SrRuTaO$_6$ in P312, no. 149 by r2SCAN meta-GGA -> electron density of states mass 9.4 m_e, effective density of conduction states at 300 K 7.2e+20 per cm³, distance to the next conduction band of its spin 0.03 eV, hole mass 9.4 m_e, hole density of states mass 9.5 m_e, effective density of valence states at 300 K 7.4e+20 per cm³
K$_2$TcI$_4$Br$_2$ in C2/m, no. 12 by r2SCAN+rVV10 -> electron density of states mass 3.6 m_e, effective density of conduction states at 300 K 1.7e+20 per cm³, distance to the next conduction band of its spin 0.01 eV, hole mass 0.93 m_e, hole density of states mass 1.4 m_e, effective density of valence states at 300 K 4e+19 per cm³